DFT results

r2SCAN meta-GGA gives RhPtAuIn in Pmmm an EFG V_zz (Rh) of -3.68 ×10²¹ V/m², an EFG V_zz (In) of -3.72 ×10²¹ V/m², a (V_xx − V_yy)/V_zz at the In site of 0.82, a magnitude of e²qQ/h at the In site of 69.5 MHz and a max. NQR freq. (In) of 10.9 MHz.

r2SCAN+rVV10 gives Cs2MnNp2S6 in C2/m, no. 12 an EFG V_zz (Cs) of -14.5 ×10²¹ V/m², a (V_xx − V_yy)/V_zz at the Cs site of 0.03, a magnitude of e²qQ/h at the Cs site of 1.20 MHz, a max. NQR freq. (Cs) of 0.257 MHz, an EFG V_zz (Mn) of 1.11 ×10²¹ V/m² and a (V_xx − V_yy)/V_zz at the Mn site of 0.55.

r2SCAN+rVV10 predicts that CuInSe5Sn2 in Cmc21, no. 36 has an EFG V_zz (Cu) of -4.52 ×10²¹ V/m², a (V_xx − V_yy)/V_zz at the Cu site of 0.26, a magnitude of e²qQ/h at the Cu site of 24.0 MHz, a max. NQR freq. (Cu) of 12.1 MHz, an EFG V_zz (In) of 7.09 ×10²¹ V/m² and a (V_xx − V_yy)/V_zz at the In site of 0.27.

r2SCAN meta-GGA predicts that NOPPu2 in P3m1, no. 156 has an EFG V_zz (P) of -0.03 ×10²¹ V/m², an EFG V_zz (O) of -0.72 ×10²¹ V/m², a (V_xx − V_yy)/V_zz at the O site of 0.00, a magnitude of e²qQ/h at the O site of 0.447 MHz, a max. NQR freq. (O) of 0.134 MHz and an EFG V_zz (N) of -0.02 ×10²¹ V/m².

r2SCAN+U gives FeMgMo3O14V in P21, no. 4 an EFG V_zz (Mg) of 0.23 ×10²¹ V/m², a (V_xx − V_yy)/V_zz at the Mg site of 0.60, a magnitude of e²qQ/h at the Mg site of 1.12 MHz, a max. NQR freq. (Mg) of 0.317 MHz, an EFG V_zz (Fe) of -2.24 ×10²¹ V/m² and a (V_xx − V_yy)/V_zz at the Fe site of 0.72.

r2SCAN meta-GGA predicts that Al2Cu4Zr in P21/m, no. 11 has an EFG V_zz (Zr) of 3.15 ×10²¹ V/m², a (V_xx − V_yy)/V_zz at the Zr site of 0.27, a magnitude of e²qQ/h at the Zr site of 13.4 MHz and a max. NQR freq. (Zr) of 3.97 MHz.

r2SCAN meta-GGA predicts that CuFe3Zr2 in P63/mmc, no. 194 has an EFG V_zz (Zr) of -1.10 ×10²¹ V/m², a (V_xx − V_yy)/V_zz at the Zr site of 0.00, a magnitude of e²qQ/h at the Zr site of 4.70 MHz, a max. NQR freq. (Zr) of 1.41 MHz, an EFG V_zz (Fe) of -4.26 ×10²¹ V/m² and a (V_xx − V_yy)/V_zz at the Fe site of 0.21.

r2SCAN+rVV10 gives Cs2CdZnCl6 in Fm-3m an EFG V_zz (Cs) of 0.00 ×10²¹ V/m², an EFG V_zz (Cd) of 0.00 ×10²¹ V/m², an EFG V_zz (Zn) of 0.00 ×10²¹ V/m², an EFG V_zz (Cl) of 13.8 ×10²¹ V/m², a (V_xx − V_yy)/V_zz at the Cl site of 0.00 and a magnitude of e²qQ/h at the Cl site of 27.2 MHz.

r2SCAN meta-GGA predicts that Lu2O6Sr3 in I4/mmm, no. 139 has an EFG V_zz (Lu) of 35.8 ×10²¹ V/m², a (V_xx − V_yy)/V_zz at the Lu site of 0.00, a magnitude of e²qQ/h at the Lu site of 3024 MHz and a max. NQR freq. (Lu) of 648 MHz.

r2SCAN meta-GGA predicts that CaF6HgK2 in P21/c, no. 14 has an EFG V_zz (K) of -1.19 ×10²¹ V/m², a (V_xx − V_yy)/V_zz at the K site of 0.23, a magnitude of e²qQ/h at the K site of 1.73 MHz, a max. NQR freq. (K) of 0.874 MHz, an EFG V_zz (Ca) of 0.40 ×10²¹ V/m² and a (V_xx − V_yy)/V_zz at the Ca site of 0.69.

r2SCAN+rVV10 predicts that SrCaIn2Br6 in R3 has an EFG V_zz (Sr) of 1.89 ×10²¹ V/m², a (V_xx − V_yy)/V_zz at the Sr site of 0.00, a magnitude of e²qQ/h at the Sr site of 13.9 MHz, a max. NQR freq. (Sr) of 2.32 MHz, an EFG V_zz (Ca) of 0.51 ×10²¹ V/m² and a (V_xx − V_yy)/V_zz at the Ca site of 0.00.

r2SCAN meta-GGA predicts that GaPd12Y3 in P4/mmm, no. 123 has an EFG V_zz (Ga) of -1.60 ×10²¹ V/m², a (V_xx − V_yy)/V_zz at the Ga site of 0.00, a magnitude of e²qQ/h at the Ga site of 6.60 MHz and a max. NQR freq. (Ga) of 3.30 MHz.

r2SCAN meta-GGA gives F12Rb2SrZn3 in R-3m, no. 166 an EFG V_zz (Rb) of -0.53 ×10²¹ V/m², a (V_xx − V_yy)/V_zz at the Rb site of 0.00, a magnitude of e²qQ/h at the Rb site of 1.71 MHz, a max. NQR freq. (Rb) of 0.857 MHz, an EFG V_zz (Sr) of 8.38 ×10²¹ V/m² and a (V_xx − V_yy)/V_zz at the Sr site of 0.00.

r2SCAN+rVV10 gives Br2F4HfRb2 in I4/mmm, no. 139 an EFG V_zz (Rb) of -5.67 ×10²¹ V/m², a (V_xx − V_yy)/V_zz at the Rb site of 0.00, a magnitude of e²qQ/h at the Rb site of 18.3 MHz, a max. NQR freq. (Rb) of 9.16 MHz, an EFG V_zz (Hf) of 47.1 ×10²¹ V/m² and a (V_xx − V_yy)/V_zz at the Hf site of 0.00.

r2SCAN meta-GGA gives Mg2N6Ta3Zr in C2/m, no. 12 an EFG V_zz (Mg) of -0.25 ×10²¹ V/m², a (V_xx − V_yy)/V_zz at the Mg site of 0.07, a magnitude of e²qQ/h at the Mg site of 1.20 MHz, a max. NQR freq. (Mg) of 0.359 MHz, an EFG V_zz (Zr) of 2.88 ×10²¹ V/m² and a (V_xx − V_yy)/V_zz at the Zr site of 0.43.

r2SCAN meta-GGA predicts that coldwellite (Ag2Pd3S) has an EFG V_zz (Ag) of -0.75 ×10²¹ V/m², a (V_xx − V_yy)/V_zz at the Ag site of 0.00, an EFG V_zz (S) of 1.55 ×10²¹ V/m², a (V_xx − V_yy)/V_zz at the S site of 0.00, a magnitude of e²qQ/h at the S site of 2.60 MHz and a max. NQR freq. (S) of 1.30 MHz.

r2SCAN meta-GGA gives Fe4Ni in Fmmm, no. 69 an EFG V_zz (Ni) of -1.73 ×10²¹ V/m², a (V_xx − V_yy)/V_zz at the Ni site of 0.27, a magnitude of e²qQ/h at the Ni site of 6.79 MHz and a max. NQR freq. (Ni) of 3.44 MHz.

r2SCAN meta-GGA predicts that Mg14SbY in Amm2, no. 38 has an EFG V_zz (Y) of -1.50 ×10²¹ V/m², a (V_xx − V_yy)/V_zz at the Y site of 0.99, an EFG V_zz (Sb) of -19.0 ×10²¹ V/m², a (V_xx − V_yy)/V_zz at the Sb site of 0.63, a magnitude of e²qQ/h at the Sb site of 250 MHz and a max. NQR freq. (Sb) of 70.2 MHz.

r2SCAN meta-GGA gives Zr12In3Ga in P4/mmm an EFG V_zz (Ga) of -0.74 ×10²¹ V/m², a (V_xx − V_yy)/V_zz at the Ga site of 0.00, a magnitude of e²qQ/h at the Ga site of 3.04 MHz and a max. NQR freq. (Ga) of 1.52 MHz.

r2SCAN+rVV10 gives Ca2PtSb in P21/m, no. 11 an EFG V_zz (Sb) of -12.0 ×10²¹ V/m², a (V_xx − V_yy)/V_zz at the Sb site of 0.22, a magnitude of e²qQ/h at the Sb site of 158 MHz and a max. NQR freq. (Sb) of 46.8 MHz.

r2SCAN meta-GGA predicts that Al3IrSc2 in P63/mmc, no. 194 has an EFG V_zz (Sc) of 0.84 ×10²¹ V/m², a (V_xx − V_yy)/V_zz at the Sc site of 0.00, a magnitude of e²qQ/h at the Sc site of 4.49 MHz, a max. NQR freq. (Sc) of 0.961 MHz, an EFG V_zz (Al) of -1.61 ×10²¹ V/m² and a (V_xx − V_yy)/V_zz at the Al site of 0.35.

r2SCAN+rVV10 predicts that PbTe (lead telluride) in P63/mmc, no. 194 has an EFG V_zz (Pb) of 1.84 ×10²¹ V/m², a (V_xx − V_yy)/V_zz at the Pb site of 0.00, an EFG V_zz (Te) of -1.69 ×10²¹ V/m² and a (V_xx − V_yy)/V_zz at the Te site of 0.00.

r2SCAN+rVV10 predicts that Ba2SrTe3 in Immm, no. 71 has an EFG V_zz (Ba) of -0.87 ×10²¹ V/m², a (V_xx − V_yy)/V_zz at the Ba site of 0.88, a magnitude of e²qQ/h at the Ba site of 4.97 MHz, a max. NQR freq. (Ba) of 2.78 MHz, an EFG V_zz (Sr) of 1.45 ×10²¹ V/m² and a (V_xx − V_yy)/V_zz at the Sr site of 0.49.

r2SCAN meta-GGA gives GeRu2Sn in P4/mmm, no. 123 an EFG V_zz (Ru) of 0.74 ×10²¹ V/m², a (V_xx − V_yy)/V_zz at the Ru site of 0.00, a magnitude of e²qQ/h at the Ru site of 8.22 MHz, a max. NQR freq. (Ru) of 2.47 MHz, an EFG V_zz (Sn) of -1.69 ×10²¹ V/m² and a (V_xx − V_yy)/V_zz at the Sn site of 0.00.

r2SCAN meta-GGA gives VIr3 in Pm-3m an EFG V_zz (V) of 0.00 ×10²¹ V/m².

r2SCAN+U gives perovskite potassium vanadium trifluoride in Pm-3m, no. 221 an EFG V_zz (K) of 0.00 ×10²¹ V/m², an EFG V_zz (V) of 0.00 ×10²¹ V/m², an EFG V_zz (F) of 6.82 ×10²¹ V/m² and a (V_xx − V_yy)/V_zz at the F site of 0.00.

r2SCAN meta-GGA predicts that Hf2ZnZr3 in P4/mmm, no. 123 has an EFG V_zz (Hf) of 1.74 ×10²¹ V/m², a (V_xx − V_yy)/V_zz at the Hf site of 0.00, a magnitude of e²qQ/h at the Hf site of 142 MHz, a max. NQR freq. (Hf) of 30.3 MHz, an EFG V_zz (Zn) of -1.86 ×10²¹ V/m² and a (V_xx − V_yy)/V_zz at the Zn site of 0.00.

r2SCAN meta-GGA gives Zr3Pd2Al in P4/mmm an EFG V_zz (Pd) of -0.54 ×10²¹ V/m², a (V_xx − V_yy)/V_zz at the Pd site of 0.00, a magnitude of e²qQ/h at the Pd site of 8.64 MHz, a max. NQR freq. (Pd) of 2.59 MHz, an EFG V_zz (Al) of -2.50 ×10²¹ V/m² and a (V_xx − V_yy)/V_zz at the Al site of 0.00.

r2SCAN meta-GGA gives Ag3PdTi8 in P4/mmm, no. 123 an EFG V_zz (Pd) of -3.94 ×10²¹ V/m², a (V_xx − V_yy)/V_zz at the Pd site of 0.00, a magnitude of e²qQ/h at the Pd site of 62.9 MHz and a max. NQR freq. (Pd) of 18.9 MHz.

r2SCAN meta-GGA gives K2RaIrO4 in I-4m2 an EFG V_zz (Ra) of -6.52 ×10²¹ V/m², a (V_xx − V_yy)/V_zz at the Ra site of 0.00, an EFG V_zz (O) of -6.32 ×10²¹ V/m², a magnitude of e²qQ/h at the O site of 3.91 MHz and a max. NQR freq. (O) of 1.17 MHz.

r2SCAN meta-GGA predicts that AlC2Mo2Ti MAX phase has an EFG V_zz (Ti) of 1.04 ×10²¹ V/m², a (V_xx − V_yy)/V_zz at the Ti site of 0.00, a magnitude of e²qQ/h at the Ti site of 6.20 MHz, a max. NQR freq. (Ti) of 1.33 MHz, an EFG V_zz (Mo) of 2.25 ×10²¹ V/m² and a (V_xx − V_yy)/V_zz at the Mo site of 0.00.

r2SCAN+rVV10 predicts that NH4SnBr3 (ammonium tin tribromide) in P21, no. 4 has an EFG V_zz (N) of -0.20 ×10²¹ V/m², a (V_xx − V_yy)/V_zz at the N site of 0.62, a magnitude of e²qQ/h at the N site of 0.100 MHz, a max. NQR freq. (N) of 0.090 MHz, an EFG V_zz (Sn) of -3.92 ×10²¹ V/m² and a (V_xx − V_yy)/V_zz at the Sn site of 0.39.